First-principles data

TbPt2Zn (Fm-3m, no. 225) by GGA-PBE (remark: 4f moments left out) -> net magnetic moment 0.00 μB/formula unit
NiCu (Pm-3m) by GGA-PBE -> net magnetic moment 0.19 μB/formula unit
Co3Pd2Ni3 (P3m1, no. 156) by AM05 (remark: another spin order may be lower) -> net magnetic moment 7.87 μB/formula unit
Mn2Fe2PdNi11 (Amm2, no. 38) by GGA-PBEsol (remark: another spin order may be lower) -> net magnetic moment 19.26 μB/formula unit